Calculated properties

compound & space group & system & method & remark & result \\
\hline
ZnxCd1−xTe (x = 0.1875)–CdxMg1−xTe (x = 0.8125) heterointerface, coherently strained to (001)-oriented Zn0.125Cd0.875Te & - & - & HSE06 with spin–orbit coupling & - & CBO (Cd0.8125Mg0.1875Te relative to Zn0.1875Cd0.8125Te) 0.118 eV; VBO (Zn0.1875Cd0.8125Te relative to Cd0.8125Mg0.1875Te) 0.116 eV; computed E_g(Zn0.1875Cd0.8125Te) 1.33 eV; computed E_g(Cd0.8125Mg0.1875Te) 1.56 eV \\
Sc3RhSi3 & Pnma & - & DFT (r2SCAN) & - & rigidity modulus 81.6 GPa; E-modulus 202 GPa; Poisson coefficient 0.23; crystallographic density D_x 4.47 g/cc; B 127 GPa; A_U 0.10 \\
SrCdAsI & R-3m, rhombohedral & - & r2SCAN+D3(BJ) & - & orientationally averaged effective hole mass (harmonic average) 0.338 m_0 \\
ordered NiRhGe0.5Si0.5 & Pmc21, orthorhombic & - & DFT (r2SCAN) & - & formation energy per atom -0.57 eV/atom \\
SrEuZnTe3 & Cmcm, orthorhombic & - & r2SCAN+rVV10 & - & nearest-neighbour Zn–Te distance 2.64 Å; nearest-neighbour Eu–Te distance 3.22 Å; nearest-neighbour Sr–Te distance 3.36 Å \\
Mg3ZnN & Pm-3m, cubic & - & DFT (r2SCAN) & - & rigidity modulus 55.6 GPa; E-modulus 135 GPa; Poisson coefficient 0.21; crystallographic density D_x 3.30 g/cc; B 78.9 GPa; A_U 0.12 \\
BeZn2S3 & Imm2 & - & DFT (r2SCAN) & - & formation energy per atom -1.05 eV/atom \\
beta-Ga2O3 & - & interstitial Cr & r2SCAN with HSE06 band edges & further charges may be stable & no-phonon line energy for electron trapping by the defect in charge state +4 3.22 eV; relaxation energy for electron capture in charge state +4 1.03 eV; mean phonon energy E_ph for capture of an electron by the +4 charge state 74 meV; lower bound on the HR factor for electron capture at charge +4 13.8; classical barrier for nonradiative electron capture in the +4 charge state 1.17 eV; E_em (radiative e⁻ capture, initial charge +4) 2.19 eV \\
Ba3P4 & Fdd2 & - & HSE06 with spin–orbit coupling & - & thermoelectric power of the undoped crystal at 600 K with density-of-states scattering -266 μV/K; thermoelectric power of the undoped crystal at 900 K with density-of-states scattering -340 μV/K \\
Li3Cr3GeO8 & R-3m & - & r2SCAN+U & - & chromium 3d occupation number per atom 4.1; centroid of the occupied Cr 3d PDOS (E_VBM = 0) -2.14 eV; germanium 4s occupation number per atom 0.6; centroid of the occupied Ge 4s PDOS (E_VBM = 0) -7.75 eV; germanium 4p occupation number per atom 0.9; centroid of the occupied Ge 4p PDOS (E_VBM = 0) -5.35 eV \\
NbMnB4 & P6/mmm, hexagonal & - & DFT (r2SCAN) & - & electric field gradient V_zz at Nb 4.75 ×10²¹ V/m²; η_Q(Nb) 0.00; magnitude of e²qQ/h at the Nb site 36.7 MHz; maximum niobium nuclear quadrupole resonance (NQR) frequency 6.12 MHz; electric field gradient V_zz at Mn 2.15 ×10²¹ V/m²; η_Q(Mn) 0.00 \\
ordered BaSe0.8S0.2 & Immm, orthorhombic & - & r2SCAN+rVV10 & - & 1D u_rms(Ba) at 0 K 0.040 Å; 1D u_rms(Se) at 0 K 0.046 Å; 1D u_rms(S) at 0 K 0.059 Å \\
Ti6Sn5 & Immm, orthorhombic & - & DFT (r2SCAN) & - & rigidity modulus 61.9 GPa; E-modulus 156 GPa; Poisson coefficient 0.26; crystallographic density D_x 6.80 g/cc; B 107 GPa; A_U 0.10 \\
BiAlO3 & P4mm, tetragonal & - & DFT (r2SCAN) & - & spontaneous electric polarisation (P_s) 139 μC/cm2; upper bound on the polarization switching barrier 73.0 meV atom⁻¹; potential-well depth of the polar phase (upper limit) 73.0 meV atom⁻¹; upper limit on the intrinsic ferroelectric switching field E_sw 15.8 MV/cm; E_nonpolar − E_polar 73.0 meV atom⁻¹ \\
Ta4MoS3Se7 & R3m, rhombohedral & neutral Se vacancy defect (site 6 of 7), cell size N_atoms = 45 & r2SCAN+SOC & - & density of states within about 0.4 eV of the Fermi energy 0.470 states/eV per atom \\
ordered Mg0.25Cd0.25Zn0.5O & P-42m, tetragonal & Mg-site Al, substitution level 1/4 & DFT (r2SCAN) & doubtful & ΔE_sub -0.84 eV \\
ScTiTaO6 & P42nm, tetragonal & free carriers (electrons) & HSE06 with spin–orbit coupling & - & peak τ-scaled power factor σS²/τ at room temperature 15 ×10¹⁰ W/(m K² s); peak τ-scaled power factor σS²/τ at 600 K 29 ×10¹⁰ W/(m K² s); peak τ-scaled power factor σS²/τ at 900 K 35 ×10¹⁰ W/(m K² s) \\
Au3NbTe4 & P-43m, cubic & - & r2SCAN and r2SCAN+rVV10 & signs depend on the cell's orientation & ionic contribution to the clamped EO tensor element r41 -0.72 pm/V \\
InSbTe & P21/m, monoclinic & - & DFT (r2SCAN) & - & formation energy per atom -0.32 eV/atom \\
Nb3Cu4Si4 & Immm, orthorhombic & - & DFT (r2SCAN) & - & imaginary part of the interband dielectric function at 0.5 eV 43; imaginary part of the interband dielectric function at 0.75 eV 31; imaginary part of the interband dielectric function at 1 eV 26; imaginary part of the interband dielectric function at 1.25 eV 24; imaginary part of the interband dielectric function at 1.5 eV 22; imaginary part of the interband dielectric function at 2 eV 21 \\
TiMo3Te8 & Pmm2, orthorhombic & - & hybrid DFT (HSE06) & - & density of states within about 0.4 eV of the Fermi energy 0.305 states/eV per atom \\
NaSnCl3 & Cmc21 & on the lattice of NaSnBr3 & hybrid DFT (HSE06) & - & computed min. direct gap 3.672 eV \\
Cs7Fe4S8 & Cc, monoclinic & - & DFT (r2SCAN) & - & Weiss constant θ 70 K \\
Ba4ZrTaRu2O12 & R-3m, rhombohedral & - & MACE-MPA-0 (machine-learned potential) & - & mean atomic volume 14.8 Å³/atom \\